Calculated properties

At the r2SCAN level, Hf2Ru3Sb2 [R3m] shows a constant-volume heat capacity at 50 K of 45.5 J/(mol K), a constant-volume heat capacity at 100 K of 113.4 J/(mol K), a constant-volume heat capacity at 200 K of 155.4 J/(mol K), a constant-volume heat capacity at 298 K of 165.2 J/(mol K), a constant-volume heat capacity at 600 K of 172.2 J/(mol K) and a constant-volume heat capacity at 1000 K of 173.6 J/(mol K).